Calculated properties

* tetragonal ThOS(001) covered by hexagonal WS₂(0001): r2SCAN+rVV10 with HSE06 band edges valence offset (film less substrate) 1.34 eV, conduction offset (film less substrate) 0.994 eV
* tetragonal AlGaAs₂(112) [zincblende (110)] covered by tetragonal Ga₂AsP(100) [zincblende (110)], lattice match 2: r2SCAN+rVV10 (remark: not checked against measurements) valence offset (film less substrate) 0.06 eV, conduction offset (film less substrate) 0.08 eV
* monoclinic SrGa₄O₇(100) covered by tetragonal MgSiAs₂(001): r2SCAN+rVV10 with HSE06 band edges valence offset (film less substrate) 2.00 eV, conduction offset (film less substrate) -0.617 eV
* Cmce Bi2TeO6(010) on Pnma BaI2(100), fit 2: r2SCAN+rVV10 with HSE06 band edges valence offset (film less substrate) -1.80 eV, conduction offset (film less substrate) -2.73 eV
* stannite-type Cu₂CdGeTe₄(001) covered by tetragonal SnF₄(001): r2SCAN+rVV10 with HSE06 band edges valence offset (film less substrate) -5.98 eV, conduction offset (film less substrate) -0.96 eV
* trigonal CaMg₂As₂(0001) covered by β-Zr₂N₂S(0001): r2SCAN+rVV10 with HSE06 band edges valence offset (film less substrate) -1.11 eV, conduction offset (film less substrate) -1.52 eV
* hexagonal InN(0001)A covered by cubic Cs₂SnCl₆(111): r2SCAN+rVV10 with HSE06 band edges valence offset (film less substrate) -2.01 eV, conduction offset (film less substrate) 1.22 eV
* chalcopyrite MgGeP₂(110) covered by cubic SiGe(110): HSE06 (remark: not checked against measurements) valence offset (film less substrate) 1.24 eV
* SnSe(100) (Pnma) covered by rhombohedral MoS₂(0001): r2SCAN+rVV10 with HSE06 band edges valence offset (film less substrate) -0.70 eV, conduction offset (film less substrate) -0.27 eV
* tetragonal AgAlS₂(110) covered by rhombohedral RbYS₂(101̄1): r2SCAN+rVV10 with HSE06 band edges valence offset (film less substrate) -0.112 eV, conduction offset (film less substrate) -0.0826 eV
* P212121 BaSiO3(001) on P63/mmc MoS2(0001): r2SCAN+rVV10 with HSE06 band edges valence offset (film less substrate) -1.20 eV, conduction offset (film less substrate) 3.81 eV
* P-4m2 CdZnTe2(100) [zincblende (110)] on F-43m GaN(110): r2SCAN+rVV10 with HSE06 band edges valence offset (film less substrate) 1.30 eV, conduction offset (film less substrate) -0.175 eV
* cubic SrTiO₃(110) covered by bixbyite Gd₂O₃(110): r2SCAN+rVV10 with HSE06 band edges (remark: 4f levels left out) valence offset (film less substrate) 0.76 eV, conduction offset (film less substrate) 2.82 eV
* monoclinic Ga₂O₃(100) covered by cubic CdS(100): r2SCAN+rVV10 with HSE06 band edges valence offset (film less substrate) 1.91 eV, conduction offset (film less substrate) -0.144 eV
* P-4m2 Si3Ge(112) [diamond structure (110)] on F-43m CdTe(110): r2SCAN+rVV10 with HSE06 band edges valence offset (film less substrate) 0.61 eV, conduction offset (film less substrate) 0.14 eV
* I41/a SrWO4(101) on P63/mmc CaIn2P2(0001): r2SCAN+rVV10 with HSE06 band edges valence offset (film less substrate) -3.97 eV, conduction offset (film less substrate) 0.84 eV
* rhombohedral InF₃(011̄2) covered by trigonal GeO₂(101̄0): r2SCAN+rVV10 with HSE06 band edges valence offset (film less substrate) 1.61 eV, conduction offset (film less substrate) 0.61 eV
* polar orthorhombic ZrO₂(100) covered by HfO₂(010) (Pbca): r2SCAN+rVV10 with HSE06 band edges valence offset (film less substrate) -0.289 eV, conduction offset (film less substrate) 0.220 eV
* orthorhombic BaI₂(001) covered by tetragonal MnO₂(101): r2SCAN+rVV10 with HSE06 band edges valence offset (film less substrate) -1.19 eV, conduction offset (film less substrate) -3.31 eV
* orthorhombic perovskite NaMgF₃(001) covered by monoclinic LaTaO₄(001): r2SCAN+rVV10 with HSE06 band edges valence offset (film less substrate) 3.22 eV, conduction offset (film less substrate) -1.39 eV
* orthorhombic Sb₂Se₃(101) covered by cubic NaCl(110), lattice match 3: r2SCAN+rVV10 with HSE06 band edges valence offset (film less substrate) -1.89 eV, conduction offset (film less substrate) 3.46 eV
* hexagonal InGaO₃(0001) covered by hexagonal BN(0001): r2SCAN+rVV10 with HSE06 band edges valence offset (film less substrate) 2.74 eV, conduction offset (film less substrate) 4.96 eV
* SiO₂(100) (P4₁2₁2) covered by trigonal CaMg₂As₂(101̄1): r2SCAN+rVV10 with HSE06 band edges valence offset (film less substrate) 4.26 eV, conduction offset (film less substrate) -1.45 eV
* tetragonal PbTiO₃(100) covered by cubic TiPtGe(110): r2SCAN+rVV10 with HSE06 band edges valence offset (film less substrate) 2.10 eV, conduction offset (film less substrate) 0.74 eV
* cubic NaCl(110) covered by cubic ZnSe(110), lattice match 3: r2SCAN+rVV10 with HSE06 band edges valence offset (film less substrate) 2.80 eV, conduction offset (film less substrate) -1.54 eV
* cubic AlP(111)A covered by cubic AlAs(111)B, lattice match 4: r2SCAN+rVV10 (remark: not checked against measurements) valence offset (film less substrate) 0.65 eV, conduction offset (film less substrate) 0.44 eV
* monoclinic SrSiO₃(101̄) covered by monoclinic V₂O₅(001): r2SCAN+rVV10 with HSE06 band edges valence offset (film less substrate) -1.26 eV, conduction offset (film less substrate) -4.89 eV
* cubic MgAl₂O₄(111) covered by hexagonal MoSe₂(0001): r2SCAN+rVV10 with HSE06 band edges valence offset (film less substrate) 0.51 eV, conduction offset (film less substrate) -5.35 eV
* kesterite-type Cu₂ZnSnS₄(001) covered by tetragonal XeIF₇(110), lattice match 2: r2SCAN+rVV10 with HSE06 band edges valence offset (film less substrate) -0.229 eV, conduction offset (film less substrate) 3.13 eV
* rhombohedral GeTe(112̄0) covered by orthorhombic ScAlO₃(001): r2SCAN+rVV10 with HSE06 band edges valence offset (film less substrate) -3.49 eV, conduction offset (film less substrate) 2.35 eV
* P4/nmm LaCuOSe(100) on P4/nmm SrHBr(001): r2SCAN+rVV10 with HSE06 band edges valence offset (film less substrate) 2.40 eV, conduction offset (film less substrate) 0.247 eV
* tetragonal Sr₂ZnN₂(001) covered by rhombohedral RbYS₂(112̄0): r2SCAN+rVV10 with HSE06 band edges valence offset (film less substrate) -1.30 eV, conduction offset (film less substrate) 0.30 eV